{"formula": "Zr6C2NSe3", "sg": "C2/m, monoclinic", "xc": "r²SCAN", "ρλ product along the least favorable axis [×10⁻¹⁶ Ω m²]": 95.9}
{"formula": "La6RhAg2C", "sg": "P21/c, monoclinic", "xc": "r²SCAN", "ρλ product along the least favorable axis [×10⁻¹⁶ Ω m²]": 36.0}
{"formula": "V4Ru5Si", "sg": "P4/mmm, tetragonal", "xc": "r²SCAN", "ρλ product along the least favorable axis [×10⁻¹⁶ Ω m²]": 23.6, "spin polarization of the current [%]": 25}
{"formula": "Mn2Pd3Pt2", "sg": "C2/m, monoclinic", "xc": "r²SCAN", "ρλ product along the least favorable axis [×10⁻¹⁶ Ω m²]": 21.4}
{"formula": "Zr3CoAl3Si2", "sg": "P-62m", "xc": "r²SCAN", "ρλ product along the least favorable axis [×10⁻¹⁶ Ω m²]": 23.7, "spin polarization of the current [%]": -20}
{"formula": "ScSi2", "sg": "Cmcm, orthorhombic", "xc": "r²SCAN", "ρλ product along the least favorable axis [×10⁻¹⁶ Ω m²]": 19.1}
{"formula": "Ag5Ga2Sn2", "sg": "P-1, triclinic", "xc": "r²SCAN", "ρλ product along the least favorable axis [×10⁻¹⁶ Ω m²]": 22.6}
{"formula": "VZn8", "sg": "I4/mmm, tetragonal", "xc": "r²SCAN", "ρλ product along the least favorable axis [×10⁻¹⁶ Ω m²]": 21.0}
{"formula": "Sr2MnNi3As4", "sg": "P-4m2, tetragonal", "xc": "r²SCAN", "ρλ product along the least favorable axis [×10⁻¹⁶ Ω m²]": 51.1, "spin polarization of the current [%]": 30}
{"formula": "HfNbSnB", "sg": "P-3m1, trigonal", "xc": "r²SCAN", "ρλ product along the least favorable axis [×10⁻¹⁶ Ω m²]": 25.6}
{"formula": "SrZn2Ga2", "sg": "I4/mmm, tetragonal", "xc": "r²SCAN", "ρλ product along the least favorable axis [×10⁻¹⁶ Ω m²]": 14.0}
{"formula": "LaCo4Ga", "sg": "P-6m2, hexagonal", "xc": "r²SCAN", "ρλ product along the least favorable axis [×10⁻¹⁶ Ω m²]": 13.6, "spin polarization of the current [%]": 33}
{"formula": "Zr2Pd3Zn2", "sg": "C2/m, monoclinic", "xc": "r²SCAN", "ρλ product along the least favorable axis [×10⁻¹⁶ Ω m²]": 18.6}
{"formula": "YNi4Ge", "sg": "Cmmm, orthorhombic", "xc": "r²SCAN", "ρλ product along the least favorable axis [×10⁻¹⁶ Ω m²]": 14.8}
{"formula": "Rb3Y2PaS6", "sg": "C2/m, monoclinic", "xc": "r2SCAN+rVV10", "ρλ product along the least favorable axis [×10⁻¹⁶ Ω m²]": 192}
{"formula": "AgZnAl", "sg": "Imm2", "xc": "r²SCAN", "ρλ product along the least favorable axis [×10⁻¹⁶ Ω m²]": 21.5}